Within r²SCAN, Ru3Ir4 in I4/mmm is found to have a unit cell volume (14 atoms) of 195.8 Å³ and a volume per atom of 13.98 Å³.
NbNa₃O₄ in #13 was studied in r²SCAN, where its unit cell volume (Z = 2) equals 192.5 Å³.